| Compound | Functional | Remark | Allen-Feldman thermal conductivity at 300 K [W/(m K)] | Thermal diffusivity at 300 K [mm²/s] |
|---|---|---|---|---|
| SnO2-doped In2O3 glass (14.8 mol% SnO2) | r²SCAN+rVV10 | a learned potential made the glass; this method failed its lab check; its conductivities tend to be low | 0.818 | 0.329 |
| Se48Ge25In16Sb11 glass | r²SCAN+rVV10 | a learned potential made the glass; this method failed its lab check; its conductivities tend to be low | 0.197 | 0.136 |
| Se37Ge34As29 glass | r²SCAN+rVV10 | a learned potential made the glass; this method failed its lab check; its conductivities tend to be low | 0.186 | 0.127 |
| Al2O3-Li2O-SiO2 glass (molar ratio 55.1:31.8:13.1) | r²SCAN+rVV10 | a learned potential made the glass; this method failed its lab check; its conductivities tend to be low | 1.35 | 0.560 |
| In2O3-SiO2-GeO2 glass (molar ratio 56.2:34.4:9.4) | r²SCAN+rVV10 | a learned potential made the glass; this method failed its lab check; its conductivities tend to be low | 0.666 | 0.286 |
| TiO2-PbO glass (molar ratio 83:17) | r²SCAN+rVV10 | a learned potential made the glass; this method failed its lab check; its conductivities tend to be low | 0.966 | 0.391 |
| Al0.8Mg0.2O1.22N0.12 glass | r²SCAN+rVV10 | a learned potential made the glass; this method failed its lab check; its conductivities tend to be low | 1.49 | 0.615 |
| In2O3-ZnO-SnO2-HfO2 glass (molar ratio 34.2:29.5:24.2:12.1) | r²SCAN+rVV10 | a learned potential made the glass; this method failed its lab check; its conductivities tend to be low | 0.789 | 0.311 |
| HfO2-ZrO2-Lu2O3-Al2O3 glass (molar ratio 78:12.1:5.5:4.4) | r²SCAN+rVV10 | a learned potential made the glass; this method failed its lab check; its conductivities tend to be low | 0.816 | 0.328 |
| In2O3-Ga2O3-HfO2 glass (molar ratio 56.6:20.4:23) | r²SCAN+rVV10 | a learned potential made the glass; this method failed its lab check; its conductivities tend to be low | 0.786 | 0.313 |
| Se79As16P5 glass | r²SCAN+rVV10 | a learned potential made the glass; this method failed its lab check; its conductivities tend to be low | 0.135 | 0.103 |
| Si56C31H7O6 glass (mass density 2.171 g cm⁻³) | r²SCAN+rVV10 | a learned potential made the glass; this method failed its lab check; its conductivities tend to be low | 0.665 | 0.397 |